compound	symmetry	method	bulk modulus [GPa]
CdGa4P4S	R3m	DFT-r2SCAN	81